compound, symmetry, case, method, remark, result
orthorhombic Hg₃CdS₄, Pmn2₁, "antisite sulfur on the mercury sublattice, site 4b at 0.25 0.33 0.5, in the growth that favours it most", r2SCAN+rVV10 with HSE06 band edges, further charges may be stable, "formation energy (charge +2, Fermi level at VBM) 0.69 eV; formation energy (charge +1, Fermi level at VBM) 0.99 eV; formation energy (charge 0, Fermi level at VBM) 1.55 eV"
trigonal MgHgS₂, P3m1, "lithium at the mercury position, in the growth that favours it most", r2SCAN with HSE06 band edges, -, "formation energy (charge +1, Fermi level at VBM) 0.27 eV; formation energy (charge -1, Fermi level at VBM) 1.10 eV"
cubic ZnO₂ (zinc peroxide), Pa3̄, "interstitial hydrogen, in equilibrium with the phases into which the crystal would decompose", r2SCAN with HSE06 band edges, -, "formation energy (charge +1, Fermi level at VBM) 1.27 eV; formation energy (charge 0, Fermi level at VBM) 1.43 eV; formation energy (charge -1, Fermi level at VBM) 2.56 eV"
BaHf(BO3)2, R-3c, "K on Ba's site, in the growth that favours it most", r2SCAN with HSE06 band edges, further charges may be stable, "formation energy (charge 0, Fermi level at VBM) 1.47 eV; formation energy (charge -1, Fermi level at VBM) 2.56 eV"
orthorhombic Zn₃BeO₄, Pmn2₁, "interstitial hydrogen, in the growth that favours it most", r2SCAN with HSE06 band edges, -, "formation energy (charge +1, Fermi level at VBM) -0.85 eV; formation energy (charge -1, Fermi level at VBM) 5.64 eV"
chromatite (calcium chromate), -, "manganese at the calcium position, in the growth that favours it most", r2SCAN with HSE06 band edges, -, "formation energy (charge +1, Fermi level at VBM) -0.39 eV; formation energy (charge 0, Fermi level at VBM) 1.44 eV"
trigonal BaInGaF₆, P3m1, "oxygen at the fluorine position, site 3d at 0.83 0.17 0.47, in the growth that favours it most", r2SCAN with HSE06 band edges, -, "formation energy (charge 0, Fermi level at VBM) 1.61 eV; formation energy (charge -1, Fermi level at VBM) 3.02 eV"
GaAl7O12, R-3, "Ga on Al's site, site 18f at 0.0 0.5 0.15, in the growth that favours it most", r2SCAN with HSE06 band edges, further charges may be stable, "formation energy (charge 0, Fermi level at VBM) 0.22 eV"
rhombohedral InTe (indium monotelluride), R3m, "antimony at the tellurium position, site 3a at 0 0 0.49, in the growth that favours it most", r2SCAN+rVV10 with HSE06 band edges, -, "formation energy (charge 0, Fermi level at VBM) 0.77 eV; formation energy (charge -1, Fermi level at VBM) 0.80 eV"
SrSn(PO4)2, C2/c, "interstitial Sn, in the growth that favours it most", r2SCAN with HSE06 band edges, further charges may be stable, "formation energy (charge +4, Fermi level at VBM) -5.74 eV; formation energy (charge +3, Fermi level at VBM) -4.82 eV; formation energy (charge +2, Fermi level at VBM) -4.02 eV; formation energy (charge +1, Fermi level at VBM) 0.03 eV; formation energy (charge 0, Fermi level at VBM) 3.36 eV"
InSb (indium antimonide), -, "magnesium at the indium position, in the growth that favours it most", r2SCAN+rVV10 with HSE06 band edges, -, "formation energy (charge 0, Fermi level at VBM) 0.57 eV; formation energy (charge -1, Fermi level at VBM) 0.59 eV"
ferroelectric LiNbO3, R3c, "Mg on Li's site, in the growth that favours it most", r2SCAN with HSE06 band edges, further charges may be stable, "formation energy (charge +1, Fermi level at VBM) -3.94 eV"
CsNaTiO3, Cmcm, "Cs on Na's site, in the growth that favours it most", r2SCAN with HSE06 band edges, -, "formation energy (charge 0, Fermi level at VBM) 1.65 eV"
orthorhombic YVO₄ (yttrium orthovanadate), Cmcm, "yttrium interstitial, in the growth that favours it most", r2SCAN with HSE06 band edges, further charges may be stable, "formation energy (charge +3, Fermi level at VBM) -8.01 eV; formation energy (charge +2, Fermi level at VBM) -4.83 eV"
HgCd3Se4, P-43m, "interstitial H, in the growth that favours it most", r2SCAN+rVV10 with HSE06 band edges, -, "formation energy (charge +1, Fermi level at VBM) 0.55 eV; formation energy (charge 0, Fermi level at VBM) 1.61 eV"
orthorhombic Mg₂OSe, Pmmn, "cobalt at the magnesium position, site 2a at 0.25 0.25 0.17, in the growth that favours it most", r2SCAN with HSE06 band edges, -, "formation energy (charge +1, Fermi level at VBM) 0.15 eV; formation energy (charge 0, Fermi level at VBM) 0.61 eV; formation energy (charge -1, Fermi level at VBM) 2.75 eV; formation energy (charge -2, Fermi level at VBM) 6.60 eV; formation energy (charge -3, Fermi level at VBM) 10.83 eV"
monoclinic Ba₂LaTaO₆, C2/m, "fluorine at the oxygen position, site 4i at 0.27 0 0.2, in the growth that favours it most", r2SCAN with HSE06 band edges, further charges may be stable, "formation energy (charge +1, Fermi level at VBM) -3.38 eV; formation energy (charge 0, Fermi level at VBM) 1.46 eV; formation energy (charge -1, Fermi level at VBM) 7.13 eV"
trigonal HgCdTe₂, P3m1, "interstitial hydrogen, in the growth that favours it most", r2SCAN+rVV10 with HSE06 band edges, -, "formation energy (charge +1, Fermi level at VBM) 1.07 eV; formation energy (charge 0, Fermi level at VBM) 1.68 eV; formation energy (charge -1, Fermi level at VBM) 2.87 eV"
Ba4TiN4, P-1, "K on Ba's site, site 2i at 0.25 0.73 0.46, in equilibrium with the phases into which the crystal would decompose", r2SCAN with HSE06 band edges, -, "formation energy (charge 0, Fermi level at VBM) 1.61 eV; formation energy (charge -1, Fermi level at VBM) 1.63 eV"
tetragonal MgZnTe₂, I4̄2d, "antisite zinc on the magnesium sublattice, in the growth that favours it most", r2SCAN+rVV10 with HSE06 band edges, -, "formation energy (charge 0, Fermi level at VBM) 0.03 eV; formation energy (charge -1, Fermi level at VBM) 3.46 eV; formation energy (charge -2, Fermi level at VBM) 6.20 eV"
BaZnPF, P4/nmm, "F on P's site, in the growth that favours it most", r2SCAN with HSE06 band edges, further charges may be stable, "formation energy (charge 0, Fermi level at VBM) 1.70 eV"
wurtzite magnesium telluride, -, "oxygen at the tellurium position, in the growth that favours it most", r2SCAN+rVV10 with HSE06 band edges, -, "formation energy (charge +1, Fermi level at VBM) 1.98 eV; formation energy (charge 0, Fermi level at VBM) 2.12 eV; formation energy (charge -1, Fermi level at VBM) 5.11 eV; formation energy (charge -2, Fermi level at VBM) 8.69 eV"
monoclinic Mg₂TeSe, Cm, "antisite selenium on the tellurium sublattice, site 2a at 0.67 0 0.53, in the growth that favours it most", r2SCAN+rVV10 with HSE06 band edges, -, "formation energy (charge 0, Fermi level at VBM) 0.15 eV"
monoclinic BiScS₃, P2₁/m, "antisite sulfur on the bismuth sublattice, in the growth that favours it most", r2SCAN+rVV10 with HSE06 band edges, -, "formation energy (charge +1, Fermi level at VBM) 0.44 eV; formation energy (charge 0, Fermi level at VBM) 1.09 eV; formation energy (charge -1, Fermi level at VBM) 1.77 eV"